Computed values

NaPtSi3 (I4mm, no. 107) / DFT-r2SCAN / magnetic moment per formula unit: 0.00 μB
Ag2In2Te3S (C2, no. 5) / HSE06+D3 / magnetic moment per formula unit: 0.00 μB
Cu2ZnI4 (I-42m, no. 121) / r²SCAN+rVV10 / magnetic moment per formula unit: 0.00 μB
Na2Li8Cu19 (P-3m1, no. 164) / r²SCAN+rVV10 / magnetic moment per formula unit: 0.00 μB